Computed values

We ran AM05 on thallium tantalum sulfide (Tl4Ta2S11) [P-1] and found that its unit cell volume (Z = 2) is 918.7 Å³. We ran DFT (PBEsol) on magnesium metaborate [I4/m] and found that its unit cell volume (Z = 2) is 132.3 Å³ and its volume per atom is 9.449 Å³. We ran r²SCAN+rVV10 on titanium osmium selenide (Ti3OsSe8) [C2/m] and found that its unit cell volume is 513.6 Å³, its number of atoms in the cell is 24 and its volume per atom is 21.40 Å³. We ran r²SCAN-L on NbV2C2 [R-3m] and found that its unit cell volume (hexagonal axes, 15 atoms) is 167.8 Å³. We ran DFT (PBEsol) on cadmium antimonide [Pbca] and found that its unit cell volume (Z = 8) is 454.7 Å³ and its volume per atom is 28.42 Å³. We ran DFT (r2SCAN) on calcium palladium germanide (Ca2Pd2Ge) [C2/c] and found that its unit cell volume (Z = 4) is 423.6 Å³ and its volume per atom is 21.18 Å³. We ran r²SCAN+rVV10 on Ba6AsS2Br3 [C2/m] and found that its unit cell volume is 837.1 Å³, its number of formula units Z is 2 and its volume per atom is 34.88 Å³. When intermetallic TiIn [Pmma] is calculated with SevenNet-0 (machine-learned potential), the unit cell volume (Z = 2) is 77.95 Å³. We ran DFT (r2SCAN) on CsNa2NbO4 [I-42m] and found that its unit cell volume is 286.6 Å³ and its number of atoms in the cell is 16. When In2AlP2Sb [Imm2] is calculated with CHGNet 0.3.0 (machine-learned potential), the unit cell volume is 324.1 Å³ and the number of atoms in the cell is 12. We ran DFT (r2SCAN) on Sc3In2N5 [R-3m] and found that its unit cell volume (hexagonal axes) is 356.2 Å³, its number of formula units Z is 3 and its volume per atom is 11.87 Å³. When Ca5Cu2Sn [I4/mcm] is calculated with DFT (r2SCAN), the unit cell volume is 911.0 Å³ and the number of atoms in the cell is 32.